Simulation summary

Task: estimate the r2SCAN+rVV10 result for tetragonal BiIn2S4 (space group P4/nnc, no. 126).
Answer: phonon entropy S_ph(50 K) 43.4 J/(mol K), phonon entropy S_ph(100 K) 98.7 J/(mol K), phonon entropy S_ph(200 K) 187.6 J/(mol K), phonon entropy S_ph(298 K) 249.2 J/(mol K), phonon entropy S_ph(600 K) 366.1 J/(mol K) and phonon entropy S_ph(1000 K) 454.3 J/(mol K)